Q: What does DFT-r2SCAN give for Pt2In14Ga3O8F15 in R-3?
A: The highest phonon frequency is 677 cm-1, the mean phonon frequency is 243 cm-1, the Debye temperature of the mean phonon frequency is 466 K, the widest phonon gap is 40 cm-1, the zero point energy is 45.1 meV/atom and the isochoric specific heat at 298 K is 0.347 J/(g K).

Q: What does r2SCAN+U give for Y2CoGeO6 in P21/c?
A: The highest phonon frequency is 682 cm-1, the mean phonon frequency is 349 cm-1, the Debye temperature of the mean phonon frequency is 670 K, the widest phonon gap is 19 cm-1, the zero point energy is 64.9 meV/atom and the isochoric specific heat at 298 K is 0.477 J/(g K).

Task: estimate the r2SCAN+U result for Ni5Sr6O15 in R32.
Answer: highest phonon frequency 692 cm-1, highest longitudinal phonon frequency at gamma 681 cm-1, mean phonon frequency 339 cm-1, Debye temperature of the mean phonon frequency 649 K, widest phonon gap 49 cm-1 and zero point energy 63.0 meV/atom

Q: What does DFT-r2SCAN give for LT-NiMg2H4?
A: The highest phonon frequency is 1818 cm-1, the mean phonon frequency is 682 cm-1, the Debye temperature of the mean phonon frequency is 1308 K, the widest phonon gap is 825 cm-1, the zero point energy is 126.8 meV/atom and the isochoric specific heat at 298 K is 0.889 J/(g K).
When it is measured, the Debye temperature is 520 K (Ni-site Debye temperature only, from gamma-ray scattering, nuclear resonant photon scattering).

Task: estimate the r2SCAN+U result for NbTiO4 in P2_1/c (remark: has imaginary modes; may be too low, without LO-TO splitting).
Answer: highest phonon frequency 837 cm-1

Q: What does r2SCAN+U give for Li2FeSiO4 in Pmn21?
A: The highest phonon frequency is 990 cm-1, the highest longitudinal phonon frequency at gamma is 990 cm-1, the mean phonon frequency is 450 cm-1, the Debye temperature of the mean phonon frequency is 863 K, the widest phonon gap is 172 cm-1 and the zero point energy is 83.7 meV/atom.

Task: estimate the DFT-r2SCAN result for VCsO3 in Pbcm.
Answer: highest phonon frequency 999 cm-1, highest longitudinal phonon frequency at gamma 999 cm-1, mean phonon frequency 338 cm-1, Debye temperature of the mean phonon frequency 649 K, widest phonon gap 156 cm-1 and zero point energy 62.9 meV/atom

Q: What does r2SCAN+rVV10 give for Zn(AsF6)2 in P-1?
A: The highest phonon frequency is 790 cm-1, the highest longitudinal phonon frequency at gamma is 790 cm-1, the mean phonon frequency is 346 cm-1, the Debye temperature of the mean phonon frequency is 664 K, the widest phonon gap is 78 cm-1 and the zero point energy is 64.4 meV/atom.